{"compound": "Y₆Sr₁₃F₄₃", "space_group": "No. 146", "method": "r2SCAN", "other spins edge below the valence band top [eV]": 6.47, "other spins edge above the conduction band bottom [eV]": 0.70}